Calculated properties

- delafossite RhCuO2: PBEsol volume of the conventional unit cell (hexagonal axes) 138.5 Å³, number of atoms in the cell 12
- MoAl6Lu17O36 (P1): PBE0 volume of the conventional unit cell (Z = 1) 741.6 Å³
- CoSrSi (P4/nmm): r²SCAN volume of the conventional unit cell 137.3 Å³, number of atoms in the cell 6
- Ba2As (R3m): r2SCAN+rVV10 volume of the conventional unit cell (hexagonal axes, Z = 3) 446.8 Å³